Calculated properties

VTa5CN5 (P3m1, trigonal) was studied in DFT-r2SCAN, where its cell volume V (Z = 1) equals 126.5 Å³ and its volume per atom equals 10.54 Å³.
Within PET-MAD-S 1.6 (machine-learned potential), VIr3In2 (P4/mmm) is found to have a cell volume V of 95.17 Å³ and a number of atoms in the cell of 6.
Within DFT-PBEsol, Al5InAs4Sb2 (P3m1, trigonal) is found to have a cell volume V (12 atoms) of 307.7 Å³.
Within DFT (LDA), nickel(II) chromate (C2/m, monoclinic) is found to have a cell volume V (Z = 2) of 113.8 Å³.